DFT results

Ca6In2O (Fm-3m), (111) surface, ending in Ca3In over O / r2SCAN meta-GGA / shift of the outer Ca atoms toward the vacuum, relative to the slab midplane: -0.02 Å / shift of the outer In atoms toward the vacuum, relative to the slab midplane: -0.14 Å
Cs2WO4 (Pnma), (001) surface, ending in O over CsWO / r2SCAN meta-GGA / shift of the outer O atoms toward the vacuum, relative to the slab midplane: -0.79 Å